Computed values

Within HSE06, ScSbS3 (No. 11) is found to have a calculated min. direct gap of 1.71 eV and a calculated band gap including spin-orbit coupling of 1.31 eV.
Within HSE06, the Ag2HgSiTe2Se2 (001) surface (No. 5) (top layer half a layer of Hg, then Te, from the bulk band edges) is found to have a surface IP of 5.41 eV.
Within r2SCAN+U, α-MnB2O4 is found to have a B/G of 1.72, a longitudinal sound velocity of 8.84 km/s, a shear-wave speed c_s of 5.06 km/s, an average speed of sound of 5.62 km/s, a T_Debye of 825 K and a κ_ph,min of 2.6 W/m-K.
Within r2SCAN, GaAlNSb (No. 156) is found to have an E_form of 0.01 eV/atom.
Electrons in SbP3O9 (Cc) was studied in r2SCAN + SOC, where its Seebeck coefficient at 600 K and a carrier concentration of 1e+18 cm⁻³ equals -682 μV/K, its Seebeck coefficient at 600 K and a carrier concentration of 1e+19 cm⁻³ equals -484 μV/K, its Seebeck coefficient at 600 K and a carrier concentration of 1e+20 cm⁻³ equals -288 μV/K and its Seebeck coefficient at 600 K and a carrier concentration of 1e+21 cm⁻³ equals -106 μV/K.
Within r2SCAN, ScSbO4 (No. 14) is found to have a high-frequency dielectric constant ε_∞ (r2SCAN) of 4.17.
Within LDA, MgPdI4 (No. 2) is found to have a magnetization M of 0.00 μ_B/atom.
Within r2SCAN, La3Pt4Al2 (No. 12) is found to have a hyperbolic bandwidth of 0.00 eV and a mean interband ε″ (800–2500 nm) of 39.
Within r2SCAN+rVV10 with HSE06 band edges, I4mm Pb2ZrTiO6(100) [perovskite (110)] on Pnma LaScO3(100) is found to have a ΔE_v (Pb2ZrTiO6 relative to LaScO3) of 0.668 eV.
Er2Rh3Ge (No. 166) was studied in r2SCAN, where its resistivity–mean free path product along the worst axis equals 20.9 ×10⁻¹⁶ Ω m².
MnSn2F6 (No. 15) was studied in r2SCAN+U+rVV10, where its unsigned on-site spin magnetic moment (Mn, w/ SOC) equals 4.17 μB and its total m_s (with SOC) equals 5.00 μB per formula unit.
Within r2SCAN, Cu2Zn3 (No. 164) is found to have an absorptive part of the interband relative permittivity at 3 eV of 10 and an absorptive part of the interband relative permittivity at 5 eV of 5.1.
Hf5IrIn4 (No. 123) was studied in PET-OMat-S (machine-learned potential) (remark: without LO-TO splitting), where its highest-frequency Γ mode without LO–TO splitting equals 159 cm^-1.
Within r2SCAN, AuAsF6 (No. 206) is found to have an incompressibility of 41 GPa.
Within r2SCAN+rVV10, a film of ScS (100) on cubic ZnS (100), coincidence cell 2 is found to have a shortest nearest-neighbour distance across the interface of 2.60 Å and a potential step due to the interface dipole of -0.737 eV.
Within r2SCAN, AgZn18W17N36 (No. 187) is found to have an E_form of -0.32 eV/atom.
Within SevenNet-0 (machine-learned potential), Hf2CBi (No. 194) (remark: without LO-TO splitting) is found to have a highest-frequency Γ mode without LO–TO splitting of 443 cm^-1.
InAl3Te4 (No. 186) was studied in r2SCAN+D3(BJ), where its lowest zone-center optical phonon frequency (negative if imaginary) equals 10.98 cm^-1.
LaMg2CrN4 (No. 31) was studied in r2SCAN shifted to the HSE06 gap, where its calculated absorption onset relative to the band gap equals 0.24 eV, its optical absorption edge at 10 μm⁻¹ (direct transitions only) equals 1.98 eV, its direct contribution to the absorption coefficient at 589 nm equals 33 per μm and its η_max of an ideal 0.5 μm thick solar cell (direct transitions only) equals 18.1 %.
Ca2La4Sn2CN (No. 139) was studied in vdW-DF, where its E_form equals -0.84 eV/atom.
Within r2SCAN+rVV10, Rb2CuSbCl6 (Fm-3m) is found to have a Sb 5p PDOS per atom integrated over occupied states of 2.0, a Cl 3p PDOS per atom integrated over occupied states of 5.6 and an occupied Cl 3p band centre relative to the VBM of -4.17 eV.
LaMnGe2 (No. 11) was studied in r2SCAN, where its Mn quadrupolar coupling magnitude equals 10.1 MHz and its highest Mn NQR frequency equals 2.84 MHz.
Within r2SCAN+rVV10 with HSE06 band edges, P31c Si3N4(10-10) on Pmc21 AlInN2(100) [wurtzite (11-20)] is found to have a ΔE_v (Si3N4 relative to AlInN2) of -0.15 eV and a ΔE_c (Si3N4 relative to AlInN2) of 3.48 eV.
Within r2SCAN, TiFe14Ga (No. 65) is found to have a G-modulus of 74 GPa and a Young's modulus (Y) of 193 GPa.